First-principles data

When CdMn7O12 (space group Im-3) is calculated with r2SCAN+U, the unscreened Drude plasma frequency ħω_p is 2.85 eV, the solar absorptance of an opaque sample is 71 %, the luminous transmittance of a 10 nm thick film is 74 % and the average interband dielectric loss factor ε″ over the 800–2500 nm band is 6.4.
We ran DFT (r2SCAN) on Ga2Ni2La (space group #139) and found that its unscreened Drude plasma frequency ħω_p is 4.90 eV, its lowest principal unscreened plasma frequency is 4.77 eV, its lowest volume plasmon energy Ep is 13.54 eV, its plasmonic figure of merit −ε′/ε″ at 633 nm is 0.32, its solar absorptance of an opaque sample is 39 % and its luminous transmittance of a 10 nm thick film is 38 %.
We ran DFT (r2SCAN) on L12 In3Th and found that its unscreened Drude plasma frequency ħω_p is 6.45 eV, its lowest volume plasmon energy Ep is 12.40 eV, its plasmonic figure of merit −ε′/ε″ at 633 nm is 0.49, its solar absorptance of an opaque sample is 29 %, its luminous transmittance of a 10 nm thick film is 20 % and its average interband dielectric loss factor ε″ over the 800–2500 nm band is 37.
We ran DFT (r2SCAN) on Zn3Al9S16 (space group R3m) and found that its unscreened Drude plasma frequency ħω_p is 2.17 eV, its lowest principal unscreened plasma frequency is 1.76 eV, its lowest volume plasmon energy Ep is 1.05 eV, its width of the transparency window above the plasmon is 3.40 eV, its solar absorptance of an opaque sample is 79 % and its luminous transmittance of a 10 nm thick film is 93 %.
When ZrSnSb (space group Fddd) is calculated with DFT (r2SCAN), the unscreened Drude plasma frequency ħω_p is 3.12 eV, the lowest principal unscreened plasma frequency is 2.55 eV, the lowest volume plasmon energy Ep is 15.78 eV, the solar absorptance of an opaque sample is 45 %, the luminous transmittance of a 10 nm thick film is 19 % and the energy width ΔE of the hyperbolic window is 0.00 eV.
When TmTl (space group Pm-3m) is calculated with DFT (r2SCAN), the unscreened Drude plasma frequency ħω_p is 5.12 eV, the lowest volume plasmon energy Ep is 11.31 eV, the plasmonic figure of merit −ε′/ε″ at 633 nm is 0.20, the solar absorptance of an opaque sample is 35 %, the luminous transmittance of a 10 nm thick film is 18 % and the average interband dielectric loss factor ε″ over the 800–2500 nm band is 36.
We ran DFT (r2SCAN) on AlRu2Ge (space group #123) and found that its unscreened Drude plasma frequency ħω_p is 6.43 eV, its lowest volume plasmon energy Ep is 1.59 eV, its width of the transparency window above the plasmon is 0.00 eV, its solar absorptance of an opaque sample is 45 %, its luminous transmittance of a 10 nm thick film is 39 % and its energy width ΔE of the hyperbolic window is 0.00 eV.
When PdY4TeSe2 (space group #10) is calculated with r2SCAN+rVV10, the unscreened Drude plasma frequency ħω_p is 3.00 eV, the lowest principal unscreened plasma frequency is 2.45 eV, the lowest volume plasmon energy Ep is 15.20 eV, the solar absorptance of an opaque sample is 55 %, the luminous transmittance of a 10 nm thick film is 53 % and the energy width ΔE of the hyperbolic window is 0.00 eV.
When manganese ditelluride (space group #166) is calculated with r2SCAN+rVV10, the unscreened Drude plasma frequency ħω_p is 3.86 eV, the lowest principal unscreened plasma frequency is 3.37 eV, the lowest volume plasmon energy Ep is 17.33 eV, the solar absorptance of an opaque sample is 51 %, the luminous transmittance of a 10 nm thick film is 33 % and the energy width ΔE of the hyperbolic window is 0.00 eV.
When ZnPd2IrSc4 (space group #166) is calculated with DFT (r2SCAN), the unscreened Drude plasma frequency ħω_p is 4.57 eV, the lowest principal unscreened plasma frequency is 4.50 eV, the lowest volume plasmon energy Ep is 12.57 eV, the plasmonic figure of merit −ε′/ε″ at 633 nm is 0.20, the solar absorptance of an opaque sample is 41 % and the luminous transmittance of a 10 nm thick film is 43 %.
We ran DFT (r2SCAN) on In4Au3Sr (space group #123) and found that its unscreened Drude plasma frequency ħω_p is 6.04 eV, its lowest principal unscreened plasma frequency is 4.80 eV, its lowest volume plasmon energy Ep is 9.98 eV, its plasmonic figure of merit −ε′/ε″ at 633 nm is 0.39, its solar absorptance of an opaque sample is 29 % and its luminous transmittance of a 10 nm thick film is 25 %.
When Sn3Zn4Sr2Ge (space group #115) is calculated with DFT (r2SCAN), the unscreened Drude plasma frequency ħω_p is 4.81 eV, the lowest principal unscreened plasma frequency is 1.82 eV, the lowest volume plasmon energy Ep is 12.43 eV, the solar absorptance of an opaque sample is 43 %, the luminous transmittance of a 10 nm thick film is 16 % and the energy width ΔE of the hyperbolic window is 0.43 eV.
When Bi2Sc4N (space group #139) is calculated with DFT (r2SCAN), the unscreened Drude plasma frequency ħω_p is 2.78 eV, the lowest principal unscreened plasma frequency is 2.12 eV, the lowest volume plasmon energy Ep is 14.84 eV, the solar absorptance of an opaque sample is 55 %, the luminous transmittance of a 10 nm thick film is 48 % and the energy width ΔE of the hyperbolic window is 0.00 eV.
We ran DFT (r2SCAN) on Mo2TaTi2 (space group #166) and found that its unscreened Drude plasma frequency ħω_p is 4.03 eV, its lowest principal unscreened plasma frequency is 3.93 eV, its lowest volume plasmon energy Ep is 10.56 eV, its solar absorptance of an opaque sample is 38 %, its luminous transmittance of a 10 nm thick film is 20 % and its energy width ΔE of the hyperbolic window is 0.00 eV.
We ran DFT (r2SCAN) on Ga4InAg8 (space group #12) and found that its unscreened Drude plasma frequency ħω_p is 6.29 eV, its lowest principal unscreened plasma frequency is 5.67 eV, its lowest volume plasmon energy Ep is 9.80 eV, its plasmonic figure of merit −ε′/ε″ at 633 nm is 1.3, its solar absorptance of an opaque sample is 19 % and its luminous transmittance of a 10 nm thick film is 23 %.
When GaInMg6 (space group #123) is calculated with DFT (r2SCAN), the unscreened Drude plasma frequency ħω_p is 7.60 eV, the lowest principal unscreened plasma frequency is 7.55 eV, the lowest volume plasmon energy Ep is 11.78 eV, the plasmonic figure of merit −ε′/ε″ at 633 nm is 1.6, the solar absorptance of an opaque sample is 17 % and the luminous transmittance of a 10 nm thick film is 19 %.